Q: What does HSE06 with spin-orbit coupling where it matters, averaged at 300 K, over all directions give for monoclinic NaCa2Lu2AsS4 [C2/m] (carriers: holes)?
A: The mean hole mass in HSE06 is 0.56 mₑ.